Calculated properties

C4H8MnN2O6 (space group C2/c)
functional: r2SCAN+U+rVV10
rms displacement of O along the a axis at 298 K: 0.199 Å
r.m.s. amplitude of vibration of oxygen parallel to the b axis at 298 K: 0.145 Å
298 K rms displacement ⟨u_c²⟩^(1/2) of oxygen atoms: 0.179 Å

HgRh2S4 (space group Fd-3m)
functional: r²SCAN
average Hg Bader charge: 0.56 e
average Rh Bader charge: 0.64 e
average S Bader charge: -0.46 e

NbWSe5 (space group P2_1/m), +2.4% biaxial strain in the (100) plane
functional: rev-vdW-DF2
electronic DOS in a window of about ±0.4 eV centered on the Fermi energy: 0.236 states/eV per atom
E_strain: 10.29 meV atom⁻¹
average in-plane normal stress (+ tensile, − compressive): 3.133 GPa

AgMnTe3 (space group C2/c)
functional: r2SCAN+rVV10
electronic density of states at the Fermi level N(EF): 0.41 per eV per atom

Rb2Na(CO3)2 (space group R-3m)
functional: r²SCAN
real permittivity ε′ at 633 nm: 1.1
ε2 at 633 nm: 1.8

Hf5Ru6Sb (space group Immm)
functional: r²SCAN
electronic density of states at the Fermi level N(EF): 0.42 per eV per atom

YBi3O4Cl4 (space group Pmm2)
functional: r2SCAN+rVV10 shifted to the HSE06 gap
refractive index along the a axis at 589 nm: 2.35
n (E ∥ b, λ = 589 nm): 2.36
RI at 589 nm (along c): 2.22

AlB2-type WB2 (space group P6/mmm)
functional: HSE06
electronic DOS in a window of about ±0.4 eV centered on the Fermi energy: 0.376 states/eV per atom

C36H26N8 (space group P-1)
functional: r2SCAN+rVV10
m*h (10° off [110]): 0.47 m₀
m*h (13° off [1−10]): 3.1 m₀
effective hole mass along a direction tilted 3° from the normal to the a–b plane: 17 m₀

MgSiSe3 (space group R-3)
functional: r²SCAN
lowest zone-centre optic mode frequency (negative when imaginary): 106.7 cm⁻¹
mean high-frequency relative permittivity: 8.543
n∞ (orientational average): 2.923

TiV2Sb (space group Ama2)
functional: GGA-PBEsol
formation enthalpy: -0.29 eV/atom

CoAl2F9 (space group C2/m)
functional: r2SCAN+U
mean atomic volume: 12.3 Å^3/atom

Ca2IrCuGa (space group Imm2)
functional: r²SCAN
free-carrier plasma energy without interband screening: 4.34 eV
minimum unscreened plasma energy over polarizations: 2.77 eV
position of the lowest plasmon resonance: 11.85 eV
solar absorptance of an opaque sample: 43 %
daylight transmittance of a 10 nm film: 36 %
hyperbolic window width: 0.00 eV

K2PbSnBi2 (space group P3m1)
functional: LAK
formation enthalpy: -0.34 eV/atom

CoPtGa2O6 (space group Pna2_1)
functional: r2SCAN+U
theoretical density: 7.57 g/cm3
energy relative to the most stable decomposition products: 62 meV atom⁻¹

K2UBr2Cl4 (space group C2/m)
functional: r2SCAN+U
unsigned quadrupole coupling constant (QCC) of Br: 53.1 MHz
highest-frequency Br NQR line: 26.7 MHz
electric field gradient Vzz at Cl: 2.62 ×10²¹ V/m²
asymmetry parameter η of the Cl EFG tensor: 0.12
unsigned quadrupole coupling constant (QCC) of Cl: 5.18 MHz
highest-frequency Cl NQR line: 2.59 MHz